AgBiGeTe₃ [P2₁/m] by r2SCAN+rVV10 -> unit cell volume 345.0 Å³, number of formula units Z 2, volume per atom 28.75 Å³
CoPSe [Pmn2₁] by r2SCAN -> cell volume V 89.18 Å³, number of atoms in the cell 6
B19 VPt [Pmma] by r2SCAN+rVV10 -> cell volume (Z = 2) 56.76 Å³, volume per atom 14.19 Å³
Fe₂NiIrPt [P2/m] by r2SCAN -> unit cell volume 130.8 Å³, number of formula units Z 2
Co₃NiSi₈ [Pm3̄m] by LDA -> volume of the conventional unit cell (12 atoms) 147.5 Å³, volume per atom 12.29 Å³
Mg4Al3GaTe4Se6 [Cm] by PET-OMAD-S+D3(BJ) (machine-learned potential) -> volume of the unit cell (36 atoms) 866.8 Å³
PoAt₂Br₆ [C2/c] by r2SCAN+rVV10 -> volume of the conventional unit cell (36 atoms) 1413 Å³
K₄NiPdS₄ [C2/m] by MACE-MPA-0 (machine-learned potential) -> unit cell volume 484.4 Å³, number of atoms in the cell 20
SnGeSeTe [P21/m] by rev-vdW-DF2 -> volume of the conventional unit cell 225.1 Å³, number of formula units Z 2
RhAl₇ [Pmmm] by PBEsol -> cell volume 121.8 Å³, number of formula units Z 1
B1 YTe by PBEsol -> conventional cell volume (8 atoms) 223.8 Å³, volume per atom 27.97 Å³
MoO2 [I41/a] by r2SCAN -> conventional cell volume 526.1 Å³, number of atoms in the cell 48
Sn4As3 [R-3m] by rVV10 -> volume of the conventional unit cell (hexagonal axes) 569.7 Å³, number of formula units Z 3
Na2SnO3 [C2/c] by LDA -> volume of the conventional unit cell 342.5 Å³, number of formula units Z 4
BaTe₃ [P4̄2₁m] by SCAN -> unit cell volume (8 atoms) 286.0 Å³
PbSO4 [P-3m1] by PBE -> unit-cell volume 196.2 Å³, number of atoms in the cell 12
V₃Se₄ [C2/m] by r2SCAN+rVV10 -> cell volume V (Z = 2) 266.8 Å³, volume per atom 19.06 Å³
rock salt CsCl by PBE -> volume of the conventional unit cell (8 atoms) 361.3 Å³
NiAlP [F4̄3m] by LDA -> cell volume V 156.4 Å³, number of formula units Z 4, volume per atom 13.04 Å³
Al₂C₃N₆ [R3̄c] by r2SCAN -> volume of the conventional unit cell (hexagonal axes, Z = 6) 702.4 Å³
Ta₃S₂ [I4/mmm] by r2SCAN+rVV10 -> volume of the unit cell 173.1 Å³, number of atoms in the cell 10
alpha-NiS [P6₃/mmc] by PBE -> unit-cell volume (Z = 2) 53.48 Å³
Zr₃MoC₂N₂ [P6̄m2] by PBEsol -> unit cell volume 91.78 Å³, number of formula units Z 1
CuSb₂ [P3̄m1] by r2SCAN+rVV10 -> unit-cell volume 67.44 Å³, number of atoms in the cell 3